Calculated properties

PET-OMat-S (machine-learned potential) run on ordered Ga₀.₅Al₀.₅As (space group #166) finished: unit-cell volume (hexagonal axes, 12 atoms) = 230.9 Å³, volume per atom = 19.24 Å³
r2SCANh run on Li₈TiTc₁₂N₂₄ (space group #3) finished: unit-cell volume (Z = 1) = 423.9 Å³, volume per atom = 9.420 Å³
r2SCAN meta-GGA run on orthorhombic NiGe (space group #62) finished: unit-cell volume = 106.3 Å³, number of atoms in the cell = 8
MACE-MPA-0 (machine-learned potential) run on Ru₂Ga₂Ge (space group #164) finished: unit-cell volume (Z = 1) = 80.50 Å³, volume per atom = 16.10 Å³
PET-MAD-S 1.6 (machine-learned potential) run on Sn₂Si₃CGe₄ (space group #160) finished: unit-cell volume (hexagonal axes) = 653.2 Å³, number of atoms in the cell = 30
GGA-PBEsol run on δ-Ni₂Al₃ finished: unit-cell volume = 67.43 Å³, number of formula units Z = 1
BEEF-vdW run on NaCl-type BaSe finished: unit-cell volume = 301.0 Å³, number of atoms in the cell = 8
r2SCAN meta-GGA run on MgCo₂O₄ (space group #227) finished: unit-cell volume (56 atoms) = 528.1 Å³, volume per atom = 9.430 Å³
r2SCAN+U run on Sc₂TiVO₆ (space group #146) finished: unit-cell volume (hexagonal axes, 30 atoms) = 331.8 Å³, volume per atom = 11.06 Å³
GGA-PBEsol run on Ta₃B₂ (space group #127) finished: unit-cell volume = 123.7 Å³, number of formula units Z = 2
r2SCAN+U run on HgMn₆O₁₃ (space group #148) finished: unit-cell volume (hexagonal axes) = 1505 Å³, number of formula units Z = 6
r2SCAN meta-GGA run on Ge2C3 (space group R-3m) finished: unit-cell volume (hexagonal axes) = 321.2 Å³, number of atoms in the cell = 30
DFT-LDA run on CdPb6Se2Te5 (space group R3m) finished: unit-cell volume (hexagonal axes, 42 atoms) = 1621 Å³
PBE+U run on Na₂Li₆MnO₆ (space group #185) finished: unit-cell volume = 330.3 Å³, number of formula units Z = 2, volume per atom = 11.01 Å³
AM05 run on CsH3Cu2S2O10 (space group C2/m) finished: unit-cell volume = 463.0 Å³, number of formula units Z = 2
MACE-MPA-0 (machine-learned potential) run on TaV8Mo (space group C2/m) finished: unit-cell volume = 282.9 Å³, number of formula units Z = 2, volume per atom = 14.15 Å³
HISS+SOC run on ZnTa₃B₈ (space group #191) finished: unit-cell volume = 109.4 Å³, number of formula units Z = 1
PET-MAD-S 1.6 (machine-learned potential) run on Be₄TeSe₃ (space group #215) finished: unit-cell volume = 148.1 Å³, number of formula units Z = 1
r2SCAN meta-GGA run on EuSiN₂ (space group #14) finished: unit-cell volume = 215.7 Å³, number of atoms in the cell = 16
AM05 run on PtAg3 (space group Pm-3m) finished: unit-cell volume = 64.34 Å³, number of atoms in the cell = 4
r2SCAN meta-GGA run on Zn₈O₂(BO₃)₃(OH)₃ (space group #155) finished: unit-cell volume (hexagonal axes, 84 atoms) = 1006 Å³
r2SCAN+rVV10 run on MgAuInS2 (space group P3m1) finished: unit-cell volume (5 atoms) = 117.0 Å³
OFR2 run on Ti₃Mo₂Cu (space group #123) finished: unit-cell volume (6 atoms) = 90.71 Å³
DFT-LDA run on LaTi₂Ga₄ (space group #139) finished: unit-cell volume (Z = 2) = 245.0 Å³
PET-MAD-S 1.6 (machine-learned potential) run on L12 Cu₃Ag finished: unit-cell volume (4 atoms) = 51.92 Å³
PET-OMat-S (machine-learned potential) run on MnRuCo₃Ni₃ (space group #38) finished: unit-cell volume (16 atoms) = 183.5 Å³
GGA-PBE run on Ti₃HfCAs₃ (space group #160) finished: unit-cell volume (hexagonal axes, 24 atoms) = 386.5 Å³
r2SCAN meta-GGA run on TiSn₄Ge₃O₁₂ (space group #122) finished: unit-cell volume = 1303 Å³, number of atoms in the cell = 80
r2SCAN meta-GGA run on PdSe2 (space group Pa-3) finished: unit-cell volume = 242.7 Å³, number of formula units Z = 4
HSE06 hybrid DFT run on α-WC finished: unit-cell volume = 20.52 Å³, number of atoms in the cell = 2, volume per atom = 10.26 Å³
r2SCAN meta-GGA run on bronze-phase TiO₂ finished: unit-cell volume (24 atoms) = 285.4 Å³
PET-OMAD-S (machine-learned potential) run on NbW₂Si₆ (space group #69) finished: unit-cell volume = 493.4 Å³, number of formula units Z = 4, volume per atom = 13.70 Å³